Calculated properties

RhTa (P4/mmm) / DFT-PBEsol / conventional cell volume: 30.74 Å³ / number of atoms in the cell: 2